Calculated properties

| Formula | Symmetry | Method | Result |
|---|---|---|---|
| CoSb2O3Br2 | #2 | r²SCAN+U+rVV10 | E_hull 0.0 meV atom⁻¹; crystal density 5.23 g/cm³; ΔE_f with SOC -1.215 eV per atom |
| ZnNiAlO4 | C2/c | r²SCAN+U | E_hull 0.0 meV atom⁻¹; crystal density 5.30 g/cm³ |